Holes in RbBrF6 (R-3m) was studied in HSE06+SOC (remark: The holes are so heavy that they may hop rather than move in bands, which the calculation assumes), where its 900 K Seebeck coefficient when doped to 1e+18 carriers per cubic centimeter equals 835 μV K⁻¹, its 900 K Seebeck coefficient when doped to 1e+19 carriers per cubic centimeter equals 637 μV K⁻¹, its 900 K Seebeck coefficient when doped to 1e+20 carriers per cubic centimeter equals 438 μV K⁻¹ and its 900 K Seebeck coefficient when doped to 1e+21 carriers per cubic centimeter equals 238 μV K⁻¹.
AgCuS(010) deposited on CuBS2(110) was studied in r2SCAN+rVV10 with HSE06 band edges, where its valence band offset of the film with respect to the substrate equals 0.72 eV and its conduction band offset of the film with respect to the substrate equals -0.89 eV.
A substitutional nitrogen impurity at the oxygen site in alpha-V2O5 (Pmmn) (crystallographic site 4e, x/a = 0.25, y/b = 0.1, z/c = 0.49) was studied in r2SCAN+rVV10 with HSE06 band edges, where its zero-phonon line energy E_ZPL for capture of a hole by the defect with charge -1 equals 1.93 eV, its Franck–Condon relaxation energy on hole trapping by the -1 charge state equals 0.79 eV, its mean phonon energy of the q → q + 1 hole-capture transition with q = -1 equals 84 meV, its lower bound on the Huang–Rhys factor S for hole capture in charge state -1 equals 9.4, its classical NMP hole-capture barrier (initial charge state -1) equals 0.41 eV and its Eem (radiative h⁺ capture, initial charge -1) equals 1.14 eV.
Within r²SCAN, the cesium silver vanadium oxide CsAg2VO4 (I-42m) is found to have a conduction-band effective mass of 0.90 m_0.